DFT results

According to r2SCAN+rVV10, Fm-3m BaF2(111) on P4/mbm RbAlF4(001) has a work of separation of 0.14 J/m², a shortest distance across of 2.83 Å and an interface dipole of 0.50 eV.

According to r2SCAN+rVV10, a film of cubic RuS$_{2}$ (100) on cubic CaS (100) has a work of separation of 1.08 J/m², a shortest distance across of 2.69 Å and an interface dipole of 1.44 eV.

According to r2SCAN+rVV10, a film of cubic TiC (100) on trigonal Sb$_{2}$Te (0001) has a work of separation of 0.61 J/m², a shortest distance across of 2.25 Å and a contact potential of 0.29 eV.

According to r2SCAN+rVV10, the LaHBr$_{2}$ bilayer has a work of separation of 0.193 J/m², a shear stiffness of 10.3 GPa/nm and a gap between the layers' outermost nuclei of 3.096 Å.

According to r2SCAN+rVV10, a film of cubic Fe$_{3}$O$_{4}$ (111) on tetragonal TaO$_{2}$ (100) has a work of separation of 2.07 J/m², a shortest distance across of 1.82 Å and a contact potential of 0.233 eV.

At the r2SCAN+rVV10 level, a film of tetragonal Si$_{3}$Ge (112) [diamond structure (110)] on cubic GaSb (110) shows a work of separation of 1.50 J/m² and a shortest distance across of 2.37 Å.

According to r2SCAN+rVV10, a film of orthorhombic PdSi (111) on cubic KTaO$_{3}$ (110) (remark: this method failed a lab check: work of separation) has a work of separation of 1.28 J/m².

At the r2SCAN+rVV10 level, Fm-3m PrN(100) on Fm-3m LiCl(100), fit 2 shows a work of separation of 0.379 J/m², a shortest distance across of 2.12 Å and an interface dipole of -0.310 eV.

According to r2SCAN+rVV10, a film of tetragonal NbO$_{2}$ (100) on tetragonal MgF$_{2}$ (100) has a work of separation of 0.92 J/m², a shortest distance across of 1.96 Å and an interface dipole of -0.55 eV.

According to r2SCAN+rVV10, a film of rhombohedral BaNiF$_{6}$ (10-10) on tetragonal ZnP$_{2}$ (001) has a work of separation of 1.04 J/m², a shortest distance across of 1.62 Å and an interface dipole of 2.71 eV.

According to r2SCAN+rVV10, a film of cubic VN (100) on rock-salt KI (110) (remark: this method failed a lab check: work of separation) has a work of separation of 0.346 J/m².

According to r2SCAN+rVV10, a film of cubic MnS (100) on tetragonal AgInSe$_{2}$ (110) has a work of separation of 0.358 J/m², a shortest distance across of 2.64 Å and an interface dipole of -0.583 eV.

At the r2SCAN+rVV10 level, Im-3m Mo(100) on Fm-3m HfN(100) shows a work of separation of 5.94 J/m², a shortest distance across of 2.18 Å and a contact potential of 1.68 eV.

At the r2SCAN+rVV10 level, a film of body-centered tetragonal In (101) on hexagonal Pd$_{2}$Si (0001) shows a work of separation of 2.07 J/m², a shortest distance across of 2.70 Å and a contact potential of -0.688 eV.

According to r2SCAN+rVV10, a film of layered LiNbO$_{2}$ (0001) on rhombohedral La$_{4}$Ti$_{3}$O$_{12}$ (0001) has a work of separation of 2.32 J/m², a shortest distance across of 1.91 Å and an interface dipole of -1.16 eV.

At the r2SCAN+rVV10 level, a film of tetragonal Ba$_{4}$As$_{2}$O (001) on rhombohedral GaF$_{3}$ (10-14) shows a work of separation of 0.612 J/m², a shortest distance across of 2.60 Å and an interface dipole of -2.32 eV.

According to r2SCAN+rVV10, a film of rutile IrO$_{2}$ (110) on CaFe2O4-type SrIn$_{2}$O$_{4}$ (001) (remark: this method failed a lab check: work of separation) has a work of separation of 1.65 J/m².

According to r2SCAN+rVV10, a film of rhombohedral PdCoO$_{2}$ (0001) on rhombohedral Al$_{2}$O$_{3}$ (0001) (remark: this method failed a lab check: work of separation) has a work of separation of 2.48 J/m².

At the r2SCAN+rVV10 level, Fd-3m LiZn(111) on P-62m Pd2Si(0001) shows a work of separation of 2.22 J/m², a shortest distance across of 2.26 Å and a contact potential of -1.70 eV.

According to r2SCAN+rVV10, a film of rhombohedral RbTmS$_{2}$ (10-14) on cubic SnTe (111) has a work of separation of 0.37 J/m², a shortest distance across of 2.75 Å and an interface dipole of -0.86 eV.

According to r2SCAN+rVV10, a film of tetragonal Bi$_{2}$O$_{2}$Te (103) on tetragonal InGaP$_{2}$ (100) [zincblende (110)] has a work of separation of 0.71 J/m², a shortest distance across of 1.94 Å and an interface dipole of -0.69 eV.

At the r2SCAN+rVV10 level, a film of hexagonal Ru$_{7}$B$_{3}$ (10-10) on cubic ZrB$_{12}$ (100) shows a work of separation of 4.43 J/m², a shortest distance across of 1.88 Å and a contact potential of 0.962 eV.

At the r2SCAN+rVV10 level, Pm-3m PrHg(110) on R-3m SrSn2As2(0001) shows a work of separation of 1.09 J/m², a shortest distance across of 2.85 Å and a contact potential of -0.52 eV.

According to r2SCAN+rVV10, a film of orthorhombic TiSi (110) on tetragonal CaHCl (001) (remark: this method failed a lab check: work of separation) has a work of separation of 0.38 J/m².